With DFT-PBEsol, we obtain for tetragonal Sc3PdC [I4/mcm, No. 140] an average volume per atom of 17.1 A^3/atom.
With HSE06+D3, we obtain for triclinic C20F14N4 [P-1, No. 2] (under 3 GPa) an average volume per atom of 10.8 A^3/atom.